DFT results

According to GGA-PBEsol, rock-salt zirconium mononitride has a unit cell volume of 94.27 Å³ and a number of atoms in the cell of 8. At the GGA-PBE level, triclinic AlIn3Ga2N6 (space group No. 1) shows a unit cell volume (12 atoms) of 162.3 Å³. At the r2SCAN+rVV10 level, triclinic TlGeF3 (space group No. 1) shows a unit cell volume of 96.40 Å³, a number of atoms in the cell of 5 and a volume per atom of 19.28 Å³. According to r2SCAN+U, BaCu2Ge2O7 (space group Pnma) has a unit cell volume of 667.7 Å³ and a number of atoms in the cell of 48. According to r²SCAN, orthorhombic Ba2WO5 (space group No. 62) has a unit cell volume (Z = 4) of 491.8 Å³. According to r²SCAN, monoclinic TiAu2Zn3 (space group No. 12) has a unit cell volume (24 atoms) of 386.2 Å³ and a volume per atom of 16.09 Å³. According to r2SCAN+SOC, rhombohedral BaCaPtGa (space group No. 160) has a unit cell volume (hexagonal axes, Z = 3) of 400.9 Å³. According to GGA-PBEsol, trigonal Y2HfP3 (space group No. 164) has a unit cell volume of 121.3 Å³ and a number of atoms in the cell of 6. According to GGA-PBE, wurtzite gallium(III) nitride (space group No. 186) has a unit cell volume of 47.54 Å³ and a number of formula units Z of 2. According to GGA-PBE, CsAgF3 perovskite has a unit cell volume (20 atoms) of 379.1 Å³. According to r2SCAN+U, monoclinic AgVF7 (space group No. 4) has a unit cell volume (Z = 2) of 272.0 Å³. At the GGA-PBEsol level, orthorhombic Nb3Re (space group No. 71) shows a unit cell volume (8 atoms) of 132.9 Å³. At the PET-OMat-S (machine-learned potential) level, triclinic NaLiMnI3Br (space group No. 1) shows a unit cell volume of 283.8 Å³ and a number of atoms in the cell of 7. According to LAK, orthorhombic ZnRuGa (space group No. 47) has a unit cell volume (3 atoms) of 52.87 Å³. According to GGA-PBEsol, Al6SbP2As3 (space group P31m) has a unit cell volume of 274.9 Å³ and a number of atoms in the cell of 12. At the PET-MAD-S 1.6 (machine-learned potential) level, trigonal CsRbWF6 (space group No. 156) shows a unit cell volume of 160.6 Å³ and a number of formula units Z of 1. At the r2SCAN+rVV10 level, Sr2Cu3O5 (space group Cmmm) shows a unit cell volume (Z = 2) of 259.2 Å³. According to PET-OMat-S (machine-learned potential), trigonal SbGaNAs (space group No. 156) has a unit cell volume (8 atoms) of 166.9 Å³ and a volume per atom of 20.87 Å³. At the MACE-MPA-0 (machine-learned potential) level, Y4InN5 (space group R-3m) shows a unit cell volume (hexagonal axes) of 434.2 Å³ and a number of atoms in the cell of 30. At the GGA-PBEsol level, rock-salt uranium monoarsenide shows a unit cell volume (8 atoms) of 183.3 Å³. At the r2SCAN+rVV10 level, triclinic BaBeSi2Te6 (space group No. 1) shows a unit cell volume (10 atoms) of 314.2 Å³. At the r²SCAN level, α-NbPt3 shows a unit cell volume of 125.1 Å³ and a number of formula units Z of 2. According to GGA-PBE, TlIn2P3 (space group I-4m2) has a unit cell volume of 325.8 Å³ and a number of formula units Z of 2. At the r2SCAN+rVV10 level, monoclinic Ta2Ru2SiGe (space group No. 6) shows a unit cell volume (6 atoms) of 89.92 Å³. According to r²SCAN, Tc2Ge (space group I4/mmm) has a unit cell volume (6 atoms) of 83.52 Å³. According to MACE-MPA-0 (machine-learned potential), rhombohedral MgHgSe2 (space group No. 166) has a unit cell volume (hexagonal axes, 12 atoms) of 349.6 Å³. According to GGA-PBEsol, rhombohedral SnGe4SSe4 (space group No. 160) has a unit cell volume (hexagonal axes) of 668.2 Å³, a number of formula units Z of 3 and a volume per atom of 22.27 Å³. At the PBE+D3 level, rhombohedral MgIn2GeO6 (space group No. 146) shows a unit cell volume (hexagonal axes, Z = 3) of 344.1 Å³. According to r2SCAN+U+rVV10, RbTlCo2Br6 (space group C2/c) has a unit cell volume (Z = 4) of 1310 Å³. According to r²SCAN, monoclinic SrLaF5 (space group No. 15) has a unit cell volume (28 atoms) of 421.0 Å³ and a volume per atom of 15.04 Å³. At the r²SCAN level, tetragonal Ca3Mg2Ag (space group No. 123) shows a unit cell volume (Z = 1) of 174.3 Å³. According to SCAN+rVV10, D019 Fe3Sn (space group P63/mmc) has a unit cell volume of 111.0 Å³ and a number of atoms in the cell of 8.